{"formula": "A-site-ordered perovskite YCu3Mn4O12", "xc": "r2SCAN+U", "remark": "metallic, and in good metals electrons carry most of the heat", "ratio of bulk modulus to shear modulus": 2.03, "longitudinal wave velocity [km s⁻¹]": 7.79, "speed of sound (transverse waves) [km s⁻¹]": 4.25, "mean sound velocity v_m [km s⁻¹]": 4.74, "Debye characteristic temperature [K]": 665, "minimum lattice contribution to the thermal conductivity [W m⁻¹ K⁻¹]": 2.0}